Calculated properties

* La$_{2}$O$_{3}$, diffusion of interstitial lithium, hexagonal, +1 charge state: CCSD(T) embedded in RPA+ (remark: The lowest form's or the saddle's largest moves, in the smaller cell and then in HSE06, add up to over 0.8 Å, so HSE06's value is less sure; this method missed its lab check) migration barrier (within the (0 0 1) plane) 0.48 eV
* NaCaSiO$_{4}$H (P2$_{1}$, no. 4): DFT (r2SCAN) bulk modulus 88 GPa
* CuYS$_{2}$ (P3m1, no. 156): PET-OMAD-S (machine-learned potential) shear modulus (Hill average) 37.75 GPa, Young's modulus (Hill average) 98.21 GPa, elastic constant C11 144.0 GPa, elastic constant C12 49.44 GPa, elastic constant C13 51.16 GPa, elastic constant C33 147.9 GPa
* CuLaAs$_{2}$ (P4/nmm, no. 129): DFT (r2SCAN) quadrupole coupling size (Cu) 4.66 MHz, highest NQR line (Cu) 2.33 MHz